Fe$_{2}$VTa$_{3}$ (P4/mmm) / DFT-r2SCAN / hull distance: 60 meV/atom / E$_{coh}$ per atom: 6.36 eV per atom / Fermi-level density of states: 0.58 per eV per atom / unenhanced Sommerfeld coefficient γ: 8.22 mJ/(mol K²) / density ρ: 13.19 g/cm³ / SOC-corrected formation energy: -0.061 eV per atom
AgYSb$_{2}$ (P4/nmm) / DFT-r2SCAN / hull distance: 0.0 meV/atom / E$_{coh}$ per atom: 3.72 eV per atom / Fermi-level density of states: 0.27 per eV per atom / unenhanced Sommerfeld coefficient γ: 2.52 mJ/(mol K²) / density ρ: 7.43 g/cm³ / SOC-corrected formation energy: -0.706 eV per atom